Simulation summary

Pd3Zn2Al in No. 65 was studied in SOGGA, where its density of states within about 0.2 eV of the Fermi level equals 0.384 states/eV per atom.

Within HSE06, Sr4CaCd in No. 123 is found to have a density of states within about 0.2 eV of the Fermi level of 0.961 states/eV per atom, a shear modulus (Hill average) of 7.94 GPa, a Young's modulus (Hill average) of 20.23 GPa, an elastic constant C11 of 27.08 GPa, an elastic constant C12 of 7.04 GPa and an elastic constant C13 of 12.47 GPa.

Within PBEsol+SOC, TaAu3 in No. 59 is found to have a density of states within about 0.2 eV of the Fermi level of 0.348 states/eV per atom.

Co5NiCu4 in No. 156 was studied in HSE06, where its density of states within about 0.2 eV of the Fermi level equals 0.357 states/eV per atom, its spin polarisation near the Fermi level equals -36.32 % and its largest spin moment on one atom equals 2.195 μB.

Within HISS, Pt3Hg2 in No. 164 is found to have a density of states within about 0.2 eV of the Fermi level of 0.427 states/eV per atom.

CaMnRhP2 in No. 119 (uniaxially strained by -1% along [100]) was studied in PBEsol, where its density of states within about 0.2 eV of the Fermi level equals 0.436 states/eV per atom, its energy relative to the unstrained cell equals 1.123 meV/atom and its uniaxial stress, positive in tension equals -2.396 GPa.

Within LDA, ScTi2Ga4 in I4/mmm (remark: doubtful: the average over energy may be far from the value at the Fermi level itself, and can even change the other way) is found to have a density of states within about 0.2 eV of the Fermi level of 0.794 states/eV per atom.

A sheet of NbTi2Mo2S10 in Cm (2 layers) was studied in r²SCAN+D3(BJ), where its density of states within about 0.2 eV of the Fermi level equals 0.498 states/eV per atom.